DFT results

r2SCAN+D4 run on Al2ZrTe4Cl2 [P-3m1] finished: volume of the unit cell (9 atoms) = 286.0 Å³